C10H6N2O4 (space group #2), missing H atom (v_H), 2i site at (0.07, 0.11, 0.45), in equilibrium with the host's decomposition products | r2SCAN+rVV10 with HSE06 band edges | ΔEf(q = +1) with the Fermi energy at the VBM: -0.42 eV | ΔEf(q = 0) with the Fermi energy at the VBM: 0.33 eV | ΔEf(q = -1) with the Fermi energy at the VBM: 2.75 eV
K5AuP2 (space group P63/mmc), K on Au's site, in the growth that favours it most | r2SCAN+rVV10 with HSE06 band edges (remark: further charges may be stable) | ΔEf(q = 0) with the Fermi energy at the VBM: 0.93 eV | ΔEf(q = -1) with the Fermi energy at the VBM: 2.81 eV
ordered CdGe0.5Si0.5As2 (space group #82), missing Ge atom (v_Ge), under the most favorable growth conditions for the defect | r2SCAN+rVV10 with HSE06 band edges (remark: further charges may be stable) | ΔEf(q = +2) with the Fermi energy at the VBM: 1.62 eV | ΔEf(q = +1) with the Fermi energy at the VBM: 1.82 eV | ΔEf(q = 0) with the Fermi energy at the VBM: 1.88 eV | ΔEf(q = -1) with the Fermi energy at the VBM: 2.93 eV | ΔEf(q = -2) with the Fermi energy at the VBM: 3.84 eV | ΔEf(q = -3) with the Fermi energy at the VBM: 4.64 eV
ordered Ga0.75Al0.25N (space group #215), N-on-Ga antisite defect (N_Ga), under the most favorable growth conditions for the defect | r2SCAN with HSE06 band edges | ΔEf(q = +2) with the Fermi energy at the VBM: 6.28 eV | ΔEf(q = +1) with the Fermi energy at the VBM: 7.16 eV | ΔEf(q = 0) with the Fermi energy at the VBM: 9.32 eV | ΔEf(q = -1) with the Fermi energy at the VBM: 11.60 eV | ΔEf(q = -2) with the Fermi energy at the VBM: 15.52 eV
ordered Hf0.5Zr0.5O2 (space group #4), N substitutional on O (N_O), 2a site, fractional coordinates 0.43, 0.14, 0.37, growth limit where the defect forms most readily | r2SCAN with HSE06 band edges (remark: further charges may be stable) | ΔEf(q = +3) with the Fermi energy at the VBM: -2.66 eV | ΔEf(q = 0) with the Fermi energy at the VBM: 2.04 eV | ΔEf(q = -1) with the Fermi energy at the VBM: 4.22 eV
Cd3BeTe4 (space group #215), missing Cd atom (v_Cd), under the most favorable growth conditions for the defect | r2SCAN+rVV10 with HSE06 band edges (remark: further charges may be stable) | ΔEf(q = +2) with the Fermi energy at the VBM: 1.71 eV | ΔEf(q = 0) with the Fermi energy at the VBM: 1.72 eV | ΔEf(q = -1) with the Fermi energy at the VBM: 2.00 eV | ΔEf(q = -2) with the Fermi energy at the VBM: 2.80 eV
Ta3N5 (space group Cmcm), interstitial N, in equilibrium with the phases into which the crystal would decompose | r2SCAN with HSE06 band edges | ΔEf(q = +1) with the Fermi energy at the VBM: 2.05 eV | ΔEf(q = 0) with the Fermi energy at the VBM: 3.07 eV | ΔEf(q = -1) with the Fermi energy at the VBM: 5.21 eV | ΔEf(q = -2) with the Fermi energy at the VBM: 8.16 eV | ΔEf(q = -3) with the Fermi energy at the VBM: 9.54 eV
ordered Mg0.5Cd0.5Te (space group #8), Co substitutional on Mg (Co_Mg), 2a site, fractional coordinates 0.25, 0, 0.75, growth limit where the defect forms most readily | r2SCAN+rVV10 with HSE06 band edges | ΔEf(q = 0) with the Fermi energy at the VBM: 0.54 eV | ΔEf(q = -1) with the Fermi energy at the VBM: 2.36 eV